Calculated properties

SiH on SnSe2
functional: r2SCAN+rVV10
remark: unreliable, as it has next to no gap
binding energy: 8.21 meV/Å²
spacing: 2.72 Å
interface dipole: -0.0826 eV

bilayer with GeBi2Te4 on top of Bi2Te2Se
functional: r2SCAN+rVV10
binding energy: 14.52 meV/Å²
spacing: 3.588 Å